Ni2In [Cmcm] was studied in hybrid DFT (HSE06) (remark: doubtful: it includes the strain energy of another functional's geometry), where its energy relative to the P63/mmc structure equals -6.31 meV/atom.